[PBEsol+D3(BJ)] Al3PAs2 [I-4m2]: shear sound speed (polycrystalline) = 3.510 km/s, θD from the mean sound velocity = 418.4 K
[SevenNet-l3i5 (machine-learned potential)] Al2Pd2LaAg [P-3m1, #164]: C44 = 17.34 GPa, maximum zone-centre phonon frequency ω_max of the modelled cell = 262.8 1/cm, Poisson's ratio (Voigt–Reuss–Hill average) = 0.392, longitudinal wave velocity of the polycrystalline aggregate = 4.199 km/s, shear sound speed (polycrystalline) = 1.771 km/s, θD from the mean sound velocity = 220.7 K
[r²SCAN+rVV10] TiSn3S2Se6 [P3m1], Sc substituting for Ti, 1 in 4 (remark: doubtful: the moment doesn't fit the electron count, so bands are partly filled on this k-mesh): calculated widest band gap in the vicinity of the Fermi level = 0.283 eV, calculated electronic gap between occupied and empty levels = 0.000 eV
[r2SCAN meta-GGA] BeSrAsF [P4/nmm, #129]: energy above the convex hull = 0.0 meV atom⁻¹, crystal binding energy relative to isolated atoms = 4.43 eV per atom, calculated density = 4.56 g/cm³
[r2SCAN meta-GGA] Zr3NiO [Cmcm]: volume = 16.0 Å^3/atom
[r2SCAN meta-GGA] Cd2ZnSe2S [Cmc21], (100) surface: VBM depth below vacuum = 6.10 eV
[r²SCAN+rVV10] GaAsSeS3 [P1, #1]: gallium 4s occupation number per atom = 1.0, centroid of the occupied Ga 4s PDOS (E_VBM = 0) = -7.61 eV, gallium 4p occupation number per atom = 1.7, arsenic 4s occupation number per atom = 1.4, centroid of the occupied As 4s PDOS (E_VBM = 0) = -12.74 eV, arsenic 4p occupation number per atom = 2.8
[DFT-LDA] CrU2N3(010) slab [Immm, #71], film thickness 3.7 Å: magnetic moment per atom = 1.05 Bohr magnetons per atom